Simulation summary

GeO8Zr3 [#121] / HSE06 hybrid DFT / magnetization M 0.00 μB per atom
Cu2S3SeSiSr [#1] / DFT (PBEsol) / lowest ω_opt(Γ) (< 0 if imaginary) 35.78 cm⁻¹ / orientationally averaged electronic relative permittivity εr,∞ 7.075 / directionally averaged long-wavelength refractive index 2.660
AgCl6RbZr [#163] / r²SCAN+rVV10 / average atomic basin volume of rubidium from Bader analysis 28.9 Å³ / average atomic basin volume of silver from Bader analysis 19.8 Å³ / average atomic basin volume of zirconium from Bader analysis 11.7 Å³ / average atomic basin volume of chlorine from Bader analysis 33.7 Å³
Sr2Pd5Zn4 [Fmmm] / r2SCAN meta-GGA / average atomic basin volume of strontium from Bader analysis 19.4 Å³ / average atomic basin volume of palladium from Bader analysis 22.4 Å³ / average atomic basin volume of zinc from Bader analysis 15.8 Å³
C2GaHf4Zn [#187] / DFT (PBEsol) (remark: without LO-TO splitting) / highest Γ-point phonon frequency 600 cm⁻¹
As6Ge5O25 [#167] / r²SCAN+rVV10 / mass per unit volume 4.07 g/cm^3 / energy above the convex hull of competing phases 35 meV per atom / atomisation energy per atom 4.55 eV atom⁻¹
Au2La2Rh [#12] / r2SCAN meta-GGA / density of states at the Fermi energy including spin-orbit interaction 0.61 per eV per atom
Sc2Mg [Cmcm] / r2SCAN meta-GGA / unscreened plasma energy of the conduction electrons 2.74 eV / lowest unscreened intraband plasma energy over electric-field directions 1.83 eV / lowest plasmon energy 12.10 eV / localized surface plasmon resonance quality factor −ε1/ε2 at 633 nm 0.31 / solar absorptance at zero transmittance 41 % / fraction of daylight transmitted by a 10-nm-thick film 27 %
F6GePd [#148] / r2SCAN meta-GGA / Pugh ratio (K/G) 1.32 / longitudinal speed of sound 3.85 km/s / S-wave velocity VS 2.37 km/s / mean sound velocity vm 2.61 km/s / Debye temperature θD 335 K / minimum phonon thermal conductivity 0.89 W m-1 K-1
Zr5CrN6 [C2/m] / DFT (PBEsol) (remark: not the ground state) / density of states within about 0.4 eV of the Fermi energy 0.382 states/eV per atom / spin polarization ratio near the Fermi energy 10.58 % / largest local spin magnetic moment μ_spin 2.180 μB
Ti2Pt2GePb [R3m] / PET-OMAD-S (machine-learned potential) / K0 144 GPa
Ag2Br6Th [#58] / r²SCAN+rVV10 / n(Ag 4d) per atom summed over filled states 9.9 / occupied Ag 4d band center relative to the valence band maximum -2.28 eV / n(Th 6d) per atom summed over filled states 2.1 / n(Th 5f) per atom summed over filled states 0.7 / occupied Th 5f band center relative to the valence band maximum -1.75 eV / n(Br 4p) per atom summed over filled states 5.3
MoRhTa2 [#225] / r2SCAN meta-GGA / SC gap 0.84 meV / relative variation of the superconducting energy gap Δ 63 % / London magnetic penetration depth 49 nm / superconducting coherence length 66 nm / Sommerfeld constant γ including the electron-phonon factor (1 + λ) 13 mJ/(K² mol of formula units) / sum of the spin-up and spin-down DOS at the Fermi energy 0.82 per eV per atom
Ir7Ru3 [#12] / r2SCAN meta-GGA / reflectivity (450 nm) 75 % / reflectivity (550 nm) 74 % / reflectivity (633 nm) 75 % / reflectivity (650 nm) 75 %
Ba5OSb2Se [#123] / DFT (PBEsol) / hole effective mass mh* harmonically averaged over directions 0.205 m_e / Voigt–Reuss–Hill shear modulus 21.42 GPa / E_Hill 54.06 GPa / elastic stiffness c11 73.18 GPa / elastic stiffness c12 20.20 GPa
GeS3Sc6Se2 [#12] / r2SCAN meta-GGA / imaginary part of the interband dielectric function at 0.5 eV 51 / imaginary part of the interband dielectric function at 0.75 eV 22 / imaginary part of the interband dielectric function at 1 eV 8.1 / imaginary part of the interband dielectric function at 1.25 eV 4.8 / imaginary part of the interband dielectric function at 1.5 eV 4.0 / imaginary part of the interband dielectric function at 2 eV 6.2
Ag4Au2Sr3 [#12] / r2SCAN meta-GGA / perceptual lightness L* 81 / redness (a*) -5 / color parameter b* 2 / CIELAB chroma C* 5
CaCoP [#198] / r2SCAN meta-GGA / modulus of the cobalt nuclear quadrupole coupling e²Qq/h 6.33 MHz / highest nuclear quadrupole resonance frequency of cobalt 1.36 MHz / P-site Vzz 3.38 ×10²¹ V/m² / ηQ(P) 0.00
AlLu3 [#194] / r2SCAN meta-GGA (remark: the magnetic order is undecided) / largest atomic magnetic moment 0.10 μB / μ0M 0.06 T / spin polarization ratio at the Fermi energy (absolute value) 8 % / energy gain of the FM state over the most stable alternative spin configuration 1 meV per magnetic atom
Br6Ca3Cl2Na2 [#166] / r²SCAN + spin-orbit coupling / spin splitting ΔEVB 0.00 meV / valence-band spin-splitting constant 0.00 eV Å / conduction band spin-splitting energy 0.00 meV / conduction-band spin-splitting coefficient α 0.00 eV Å
Sc2IrO6 [P42/mnm] / r2SCAN meta-GGA / shortest Ir–O bond length 1.92 angstrom / shortest Sc–O bond length 2.08 angstrom
TmNi4In [F-43m], (110) surface, ending in TmNi2In over 2 Ni / r2SCAN meta-GGA / WF 3.77 eV
Cu2GaIr [#123] / r2SCAN meta-GGA / ρ × λ (worst axis) 30.0 ×10⁻¹⁶ Ω m²
GaNb4Zn [#124] / r2SCAN meta-GGA / perceptual lightness L* 80 / redness (a*) 2 / color parameter b* 1 / CIELAB chroma C* 2